First-principles data

TaOCl$_2$ in C2/m was studied in HSE06 hybrid DFT, where its unit-cell volume (Z = 4) equals 368.8 Å³ and its volume per atom equals 23.05 Å³.
CSi7 in P-4m2 was studied in WC, where its unit-cell volume equals 138.4 Å³ and its number of atoms in the cell equals 8.
ordered Ga$_{0.5}$Al$_{0.5}$P in P$\bar{4}$m2 was studied in HSE06 hybrid DFT, where its unit-cell volume equals 81.84 Å³, its number of atoms in the cell equals 4 and its volume per atom equals 20.46 Å³.
Within r2SCAN meta-GGA, Rh$_2$FeGe in I4/mmm is found to have a unit-cell volume of 107.8 Å³ and a number of formula units Z of 2.
Within GFN1-xTB (tight binding), Ga3Al3As5Sb in P3m1 is found to have a unit-cell volume (Z = 1) of 282.6 Å³.
Bi$_3$NbO$_7$ in C222$_1$ was studied in r²SCANh, where its unit-cell volume equals 649.9 Å³ and its number of formula units Z equals 4.
Within r²SCAN+D3, Sr$_2$TiTaO$_6$ in I4/m is found to have a unit-cell volume of 248.4 Å³, a number of formula units Z of 2 and a volume per atom of 12.42 Å³.
Within r2SCAN meta-GGA, GeO2 in C2/m is found to have a unit-cell volume (Z = 6) of 175.8 Å³ and a volume per atom of 9.768 Å³.
Within PBE+rVV10L, fluorite-type SnO$_2$ is found to have a unit-cell volume of 135.1 Å³ and a number of atoms in the cell of 12.
Ag2CdGeSSe3 in Cm, #8 was studied in DFT (PBEsol), where its unit-cell volume (16 atoms) equals 396.8 Å³.
La$_2$NiPtO$_6$ in R$\bar{3}$ was studied in r²SCAN+U, where its unit-cell volume (hexagonal axes) equals 371.4 Å³ and its number of formula units Z equals 3.
RbHgAuSnTe$_4$ in C2 was studied in r2SCAN meta-GGA, where its unit-cell volume equals 1228 Å³ and its number of formula units Z equals 4.
zinc-blende AlAs was studied in GFN1-xTB (tight binding), where its unit-cell volume (8 atoms) equals 173.5 Å³.
Pd$_3$P$_2$Se$_6$S$_2$ in P$\bar{3}$m1 was studied in r²SCAN+rVV10, where its unit-cell volume equals 325.4 Å³ and its number of formula units Z equals 1.
Within DFT (PBEsol), NbCo$_2$Ti in Fm$\bar{3}$m is found to have a unit-cell volume of 215.0 Å³, a number of formula units Z of 4 and a volume per atom of 13.44 Å³.
GaB$_2$P$_3$ in P3m1 was studied in SCAN, where its unit-cell volume (Z = 1) equals 86.37 Å³.
Within r2SCAN meta-GGA, Ca$_4$Ru$_7$Sb$_6$ in Im$\bar{3}$m is found to have a unit-cell volume (Z = 2) of 661.3 Å³.
Within MACE-MPA-0 (machine-learned potential), Sr$_3$LaFe$_4$C$_4$ in I4mm is found to have a unit-cell volume (24 atoms) of 439.1 Å³ and a volume per atom of 18.29 Å³.
InAl$_2$Bi$_3$ in P3m1 was studied in BLYP+D3, where its unit-cell volume (Z = 1) equals 216.0 Å³.
Within PW91, W3Mo in P2/m is found to have a unit-cell volume of 64.46 Å³, a number of atoms in the cell of 4 and a volume per atom of 16.12 Å³.
Heusler Ni$_2$FeAl was studied in r2SCAN meta-GGA, where its unit-cell volume equals 185.6 Å³, its number of atoms in the cell equals 16 and its volume per atom equals 11.60 Å³.
Within r²SCAN+D3(BJ), ZrSn$_2$S$_2$Se$_4$ in P3m1 is found to have a unit-cell volume of 225.0 Å³ and a number of formula units Z of 1.
Within r2SCAN meta-GGA, Ge$_6$Si$_3$C in R3m is found to have a unit-cell volume (hexagonal axes) of 594.4 Å³ and a number of atoms in the cell of 30.
Within r2SCAN meta-GGA, LaYPdZn in F-43m is found to have a unit-cell volume of 381.9 Å³ and a number of formula units Z of 4.